Computed values

Formula & Method & Remark & Static permittivity of the film's bulk crystal along the normal & Electronic permittivity of the film's bulk crystal along the normal \\
\hline
rutile-type RuO₂(100) with an orthorhombic YAlO₃(001) overlayer & r²SCAN+rVV10 & this method missed its lab check & 17.1 & 3.94 \\
tetragonal WSi₂(110) with a trigonal La₂O₃(0001) overlayer & r²SCAN+rVV10 & this method missed its lab check & 24.9 & 4.42 \\